compound & space group & case & observed & theory & remark & result \\
\hline
palmierite-type Sr$_{3}$V$_{2}$O$_{8}$ & - & - & optical gap = 3.85 eV (rhombohedral, fundamental absorption boundary, optical absorption) & r2SCAN & - & computed energy band gap 4.10 eV \\
I-42d MgGeP2(101) on I-42d CuGaSe2(101), fit 2 & - & - & - & r²SCAN+rVV10 with dielectric-dependent hybrid r²SCAN band edges & this method missed its lab check & ΔE$_{v}$ (film relative to the substrate) -0.40 eV; ΔE$_{c}$ (film relative to the substrate) 0.55 eV \\
W$_{2}$Nb$_{2}$CN & #156 & - & - & WC & - & average DOS within approximately ±0.2 eV of the Fermi level 0.478 states/eV per atom \\
Ba$_{2}$ZrW$_{2}$N$_{6}$ & #166 & - & - & HSE06 & - & computed energy band gap 1.76 eV \\
Fe$_{2}$PtGe & #123 & - & - & r2SCAN & - & maximum ρλ over the transport axes 11.9 ×10⁻¹⁶ Ω m²; spin polarisation of the current 56 % \\
Cr$_{5}$Si$_{3}$ & #140 & - & - & r²SCAN+D4 & in its own antiferromagnetic order & magnetic moment per atom 0.00 μB/atom \\
Y$_{2}$Pt$_{8}$As & #38 & - & - & r2SCAN & metallic, and in good metals electrons carry most of the heat & Pugh's ductility index (B/G) 3.12; speed of longitudinal sound waves 4.00 km s⁻¹; sound velocity v$_{T}$ (shear mode) 1.90 km s⁻¹; Debye-averaged speed of sound 2.13 km s⁻¹; Debye temp. 241 K; minimum phonon thermal conductivity 0.62 W/(m K) \\
Sn2Cu5S7 & C2 & +1.2% biaxial strain in the (100) plane & - & v2-sregTM & - & average DOS within approximately ±0.4 eV of the Fermi level 0.398 states/eV per atom \\